Crystal; Space group; Method; Result
La2NiO4; Cmce; r²SCAN+U; "C11 222 GPa; C12 102 GPa; C13 98.8 GPa; C22 267 GPa; C23 107 GPa; C33 179 GPa"
Mg2(PO4)Cl; Pna21; r²SCAN; "C44 45.6 GPa; C55 38.2 GPa; C66 25.8 GPa"
tetragonal Pd7ScGe2; I4/mmm, No. 139; r²SCAN; "C11 218 GPa; C12 140 GPa; C13 120 GPa; C33 225 GPa; C44 45.9 GPa; C66 81.8 GPa"